Calculated properties

Task: estimate the r²SCAN+rVV10 result for WN(10-10) on a cubic CdS(110) substrate.
Answer: shortest interfacial contact distance 2.41 Å and interface dipole Δ 0.26 eV

Q: What does r²SCAN+rVV10 give for I-43m Li3NbO4(100) on Fd-3m ZnAl2O4(100)?
A: The shortest interfacial contact distance is 1.84 Å and the interface dipole Δ is -1.41 eV.

Task: estimate the r²SCAN+rVV10 result for Mg(0001) on a LaPt2(111) substrate.
Answer: shortest interfacial contact distance 2.71 Å and ΔΦ (Mg relative to LaPt2) -0.02 eV

Task: estimate the r²SCAN+rVV10 result for NbP(101) on a Sr2PdO3(101) substrate.
Answer: shortest interfacial contact distance 1.91 Å and interface dipole Δ 2.72 eV

Task: estimate the r²SCAN+rVV10 result for P63/mmc Ti2GaN(10-10) on F-43m TiPtSn(110).
Answer: shortest interfacial contact distance 2.53 Å and interface dipole Δ -0.45 eV

Q: What does r²SCAN+rVV10 give for I4/mmm In(001) on Fd-3m LaNi2(100), fit 2?
A: The shortest interfacial contact distance is 2.55 Å and the ΔΦ (In relative to LaNi2) is 1.12 eV.

Q: What does r²SCAN+rVV10 give for NiSi2(111) on a MoSe2(0001) substrate?
A: The shortest interfacial contact distance is 3.15 Å and the interface dipole Δ is 0.12 eV.

Q: What does r²SCAN+rVV10 give for PtCoO2(0001) on a RbLaS2(0001) substrate?
A: The shortest interfacial contact distance is 2.75 Å and the interface dipole Δ is 5.48 eV.

Task: estimate the r²SCAN+rVV10 result for P63/mmc Ta2GaC(0001) on R-3m CuInO2(11-20).
Answer: shortest interfacial contact distance 2.05 Å and interface dipole Δ 0.99 eV

Task: estimate the r²SCAN+rVV10 result for HfSi(210) on a CdCN2(01-12) substrate.
Answer: shortest interfacial contact distance 2.16 Å and interface dipole Δ 0.37 eV

Task: estimate the r²SCAN+rVV10 result for NiB(010) on a PbSe(100) substrate.
Answer: shortest interfacial contact distance 2.53 Å and interface dipole Δ 0.95 eV

Q: What does r²SCAN+rVV10 give for LaCu2(0001) on a Ta2O5(100) substrate?
A: The shortest interfacial contact distance is 2.33 Å and the interface dipole Δ is -1.70 eV.